Q: What does r2SCAN meta-GGA give for V2CrGe (P42/mmc)?
A: The slope of ln(magnetic moment) vs. ln(volume) is 4.99 and the inverse volume compressibility is 158 GPa.